Calculated properties

- Co3NiAs4Te4 (R3): DFT-r2SCAN E_form -0.19 eV/atom
- BaCrN3 (Cmcm): DFT-r2SCAN E_form -0.75 eV/atom
- Al2CaO4 (P21/c): r2SCANh E_form -3.34 eV/atom [experiment: formation enthalpy = -2321.3 kJ/mol, or -3.4369 eV/atom (298 K)]
- Ru5Ta (Cmmm): DFT (LDA) (remark: doubtful: it includes the strain energy of another functional's geometry) E_form -0.07 eV/atom
- Ca5PdPt4 (P4/mmm): DFT-r2SCAN E_form -0.88 eV/atom
- Zn5AuMg6 (P2/m): DFT-r2SCAN E_form -0.17 eV/atom
- ordered PbSi1.5Ge2.5 (R3m): DFT-PBEsol E_form 0.21 eV/atom
- V2GaFeO8 (C2/m): r2SCAN+U E_form -2.16 eV/atom
- TmLiK2Cl6 (P21/c): r2SCAN+rVV10 E_form -2.47 eV/atom
- V2MoSi2 (P4/mbm): DFT-r2SCAN E_form -0.46 eV/atom
- RhCoCsSe3 (P21/m): r2SCAN+rVV10 E_form -0.70 eV/atom
- Bi2O3 (P-3m1): DFT-r2SCAN E_form -1.22 eV/atom [experiment: Bi2O3 (P21/c): formation enthalpy = -573.9 kJ/mol]
- KGaSe3 (Cmc21): DFT-r2SCAN E_form -0.66 eV/atom
- NaGa(CO3)2 (R-3): DFT-r2SCAN E_form -1.77 eV/atom
- V2CeK3O8 (P-3m1): r2SCAN+U E_form -2.70 eV/atom
- AgCuAs2S2 (Pmc21), superlattice period 1 + 1: DFT (LDA) (remark: doubtful: it includes the strain energy of another functional's geometry) E_form -0.14 eV/atom